First-principles data

r2SCAN+U predicts that 3R-copper(I) aluminate has a formation energy of -2.38 eV per atom. HSE predicts that CaPt₃Si [#107] has a formation energy of -1.05 eV per atom. rSCAN predicts that CaHfNb₂O₈ [#119] has a formation energy of -3.19 eV per atom. MACE-MPA-0 (machine-learned potential) gives ordered Sn₁.₅Si₁.₅Pb [#38] a formation energy of 0.24 eV per atom. GGA-PBEsol gives Co₇Al [#225] a formation energy of -0.07 eV per atom. HSE gives BaCa4Cu2N4 [P4/ncc] a formation energy of -0.60 eV per atom. r²SCAN gives AgPuMo₂O₈ [#82] a formation energy of -2.26 eV per atom. SCAN predicts that Cu2HgIn2Se5 [Cm] (remark: doubtful: it includes the strain energy of another functional's geometry) has a formation energy of -0.44 eV per atom. r2SCAN+rVV10 gives BaRuSnP [#129] a formation energy of -0.83 eV per atom. GGA-PBEsol gives Bi₂CdS₄ [#12] a formation energy of -0.45 eV per atom. r²SCAN predicts that Ba₃LaInW₂O₁₂ [#160] has a formation energy of -2.84 eV per atom. r²SCAN gives Pt₃Zn₂Al [#65] a formation energy of -0.80 eV per atom.